According to DFT-r2SCAN, TbNi2B2 (C2/c) has a Tb 5d PDOS per atom integrated over occupied states of 2.1, an E_F-referenced center of mass of the occupied Tb 5d partial DOS of -3.14 eV, a Ni 3d PDOS per atom integrated over occupied states of 8.7, an E_F-referenced center of mass of the occupied Ni 3d partial DOS of -2.71 eV, a B 2p PDOS per atom integrated over occupied states of 2.7 and an E_F-referenced center of mass of the occupied B 2p partial DOS of -4.10 eV.
At the DFT-r2SCAN level, ZnCu3Sc2Mg2 (P-4m2) shows a mass per unit volume of 5.014 g/cc, an avg. NN distance r_NN of 2.757 Å, a lattice parameter along the a axis of 4.520 Å, a unit-cell edge length c of 6.396 Å and a ⟨d⟩ from the Cu site to its 8 NNs of 2.763 Å.
According to DFT-HSE06, CrMn2O6 (P-31m) has a theoretical energy gap of 0.77 eV.
According to r2SCAN+rVV10, Ca2BaSe3 (P-3m1) (at 300 kelvin) has a frequency below which phonons contribute 50% of κ_L of 63 cm⁻¹ and a frequency below which phonons contribute 90% of κ_L of 121 cm⁻¹.
According to AMSET without the carriers' screening of phonons (r2SCAN's bands fitted to HSE06's, with spin-orbit coupling), Mg2Sb2Te5 (P-3m1) (temperature: 900, bands: hse06, carriers: holes, doping: 19) has a p-type carrier mobility at 900 K computed with AMSET of 6 cm²/(V s), an AMSET hole mobility along the second-best axis at 900 K of 7 cm²/(V s), a POP share of the total hole scattering rate at 900 K (pure crystal) of 88 %, a polar optical phonon scattering rate of holes in the pure crystal at 900 K of 249.5 per ps, a hole drift mobility μ computed using AMSET at a carrier density of 10¹⁹ cm⁻³ and 900 K of 6 cm²/(V s) and a p-type conductivity at p = 10¹⁹ cm⁻³ and 900 K (AMSET) of 10 S/cm.
At the DFT-r2SCAN level, Al2RhFe (P4/mmm) shows a partial DOS of Fe 3d states at E_F per eV and Fe atom of 0.92, a partial DOS of Rh 4d states at E_F per eV and Rh atom of 0.17 and a partial DOS of Al 3p states at E_F per eV and Al atom of 0.17.
According to r2SCAN + SOC, Zn3Ba2As2O2 (I4/mmm) (remark: The undoped crystal's own electrons and holes change the coefficient by 10 μV/K or more up to 10¹⁸ per cm³ at 600 K and up to 10¹⁹ at 900 K, and the second set's often at heavier doping and lower temperature too. Those values, of which some even have their sign reversed, hang on the gap, and on giving electrons and holes the same relaxation time. r2SCAN usually makes a gap too narrow. HSE06 gives these bands a gap of 0.96 eV) has a relaxation-time-normalized electrical conductivity of the undoped crystal parallel to the a axis at 300 K of 4.7e-05 ×10¹⁸ per Ω m s, a relaxation-time-normalized electrical conductivity of the undoped crystal parallel to the a axis at 600 K of 0.031 ×10¹⁸ per Ω m s, a relaxation-time-normalized electrical conductivity of the undoped crystal parallel to the a axis at 900 K of 0.36 ×10¹⁸ per Ω m s, a σ_cc/τ at zero doping and T = 300 K of 6.6e-06 ×10¹⁸ per Ω m s, a σ_cc/τ at zero doping and T = 600 K of 0.0049 ×10¹⁸ per Ω m s and a σ_cc/τ at zero doping and T = 900 K of 0.059 ×10¹⁸ per Ω m s.
At the DFT-r2SCAN level, ZrAg2Sr2S5 (C2/m) shows a √⟨u_a²⟩ of Zr at 298 K of 0.112 Å, a r.m.s. amplitude of vibration of zirconium parallel to the b axis at 298 K of 0.115 Å, an rms thermal displacement of Zr atoms parallel to c at 298 K of 0.096 Å, a √⟨u_a²⟩ of S at 298 K of 0.115 Å, a r.m.s. amplitude of vibration of sulfur parallel to the b axis at 298 K of 0.098 Å and an rms thermal displacement of S atoms parallel to c at 298 K of 0.114 Å.
According to G0W0 from r2SCAN (with r2SCAN's spin-orbit coupling added), lutetium oxide (Ia-3) has a theoretical G0W0+SOC direct band gap of 5.70 eV and a theoretical difference between the direct and fundamental band gaps (G0W0+SOC) of 0.00 eV.
At the DFT-PBEsol level, GaNi8Ca3 (R3m) (P = 5 GPa) shows a N(E) within ~0.4 eV of E_F of 0.759 states/eV per atom.
According to HSE06 + SOC, the InP/MgSe1−xTex (x = 0.1875) heterojunction on a (110) InP substrate has a valence band step from MgSe0.8125Te0.1875 to InP of 0.748 eV, a theoretical band gap E_g of InP of 1.384 eV and a theoretical band gap E_g of MgSe0.8125Te0.1875 of 2.955 eV.
At the r2SCAN+rVV10 level, As33Se28S39 glass (remark: a learned potential made the glass) shows a dens. of 3.52 g/cc.
At the DFT-r2SCAN level, MnSc2Se4 (Fd-3m) (at 300 K) shows a phonon frequency below which 50% of the heat is carried for a grain size of 100 nm of 50 cm⁻¹ and a phonon frequency below which 90% of the heat is carried for a grain size of 100 nm of 150 cm⁻¹.
At the DFT-r2SCAN level, Pt3Fe13 (Pm-3m) shows an E_form of -0.16 eV per atom.
At the DFT-r2SCAN level, Y2MgZrO6 (P21/c) shows a K_0 of 157 GPa.
According to DFT-r2SCAN, Dion–Jacobson layered perovskite Nb2LaCsO7 has a CBM effective mass of 0.57 m_0.